DFT results

We ran r2SCAN on a randomly substituted solid solution of SrxBa1−xBi2Ta2O9 (x = 0.5) in I4/mmm, no. 139 (remark: The cell didn't keep the structure that is given, since the atoms of one kind of site moved 0.47 Å together, so its values are those of a distorted form) and found that its mean lengths of the given structures bonds (Sr–O) is 2.76 Å and its mean lengths of the given structures bonds (Ba–O) is 2.80 Å.